Calculated properties

1. Ca5CoO6 (C2/m), (10-1) surface, ending in Ca5CoO6 over Ca5CoO6: r2SCAN+U filled surface-state level above E_v 0.11 eV, directionally averaged tensile surface stress 2.0 N/m
2. BaCuScSeS2 (Cmcm), (100) slab, outermost layer BaCuScSeS2, subsurface BaCuScSeS2: r2SCAN filled surface-state level above E_v 0.12 eV, depth of empty surface states below the conduction band minimum 0.11 eV, directionally averaged tensile surface stress 0.9 N/m
3. Cs3AsSe4 (Pnma), (001) slab, outermost layer Cs, subsurface Se, 2 Se, As and 2 Cs: r2SCAN+rVV10 filled surface-state level above E_v 0.54 eV, directionally averaged tensile surface stress 0.3 N/m
4. β-PbF2, (110) slab, outermost layer a half layer of PbF2, subsurface PbF2: r2SCAN filled surface-state level above E_v 0.13 eV, directionally averaged tensile surface stress 0.3 N/m
5. Y4N2Te2Se (C2/m), (010) slab, outermost layer Y4N2Te2Se, subsurface Y4N2Te2Se: r2SCAN filled surface-state level above E_v 0.36 eV, depth of empty surface states below the conduction band minimum 0.10 eV, directionally averaged tensile surface stress -0.1 N/m
6. Lu2Ti2O7 (C2/m), (110) slab, outermost layer O, subsurface O and Lu: r2SCAN filled surface-state level above E_v 0.46 eV, directionally averaged tensile surface stress 1.5 N/m
7. BiAsO4 (I41/a), (001) surface, ending in 2 O over BiAs: r2SCAN filled surface-state level above E_v 0.26 eV, directionally averaged tensile surface stress 1.5 N/m
8. Ba2CaV2O8 (R-3m), (01-15) slab, outermost layer O, subsurface 2 O, O and Ba2CaV2: r2SCAN filled surface-state level above E_v 0.29 eV, directionally averaged tensile surface stress 1.0 N/m